SrLaAgSSe2 (space group Cmcm); HISS+SOC; unit cell volume: 634.5 Å³; number of atoms in the cell: 24
InI (indium(I) iodide) (space group Cmcm); DFT (LDA); conventional cell volume: 262.3 Å³; number of formula units Z: 4; volume per atom: 32.78 Å³
Ti8VSb2 (space group Immm); DFT (r2SCAN); unit-cell volume (22 atoms): 386.5 Å³
YScIn2N4 (space group Fmmm); PET-OMat-S (machine-learned potential); cell volume V: 840.6 Å³; number of atoms in the cell: 64
Ti3Pt5 (space group P4/mmm); SevenNet-0 (machine-learned potential); unit cell volume: 126.9 Å³; number of atoms in the cell: 8
NbF (space group Pmmn); DFT (r2SCAN); unit cell volume: 63.92 Å³; number of atoms in the cell: 4
Cu2TcO3 (space group C2/m); r2SCAN+rVV10; unit cell volume: 285.4 Å³; number of formula units Z: 4
P2Te2S (space group R-3m); vdW-DF2; conventional cell volume (hexagonal axes): 410.2 Å³; number of atoms in the cell: 15
Zr8Cu2AsP (space group P4/m); SevenNet-l3i5 (machine-learned potential); conventional cell volume: 464.3 Å³; number of atoms in the cell: 24
ZrIrP (space group Pnma); DFT (r2SCAN); cell volume (Z = 4): 184.4 Å³
zincblende tin carbide (space group F-43m); PET-OMat-S+D3(BJ) (machine-learned potential); unit-cell volume: 128.3 Å³; number of formula units Z: 4; volume per atom: 16.03 Å³
CsInBr2 (space group Cmcm); DFT (r2SCAN); cell volume (Z = 4): 615.2 Å³; volume per atom: 38.45 Å³